{"compound": "W2C(010) [Pbcn] on top of Zn2PN3(100) [Cmc2_1]", "method": "r²SCAN+rVV10 with HSE06 band edges", "remark": "this method failed a lab check: a barrier's change between two metals on one substrate", "φ_Bn [eV]": 1.82, "φ_Bp [eV]": 2.40}
{"compound": "Co2Si on InGaP2(110)", "method": "r²SCAN with HSE06 band edges", "remark": "this method failed a lab check: a barrier's change between two contacts on one III–V crystal; this method failed a lab check: a barrier's change between two nitrides or other such compounds on Si or Ge", "φ_Bn [eV]": 0.66, "φ_Bp [eV]": 1.08}
{"compound": "HfSn on an InAs(110) substrate", "method": "r²SCAN with HSE06 band edges", "remark": "this method failed its lab check", "φ_Bn [eV]": -0.57, "φ_Bp [eV]": 0.82}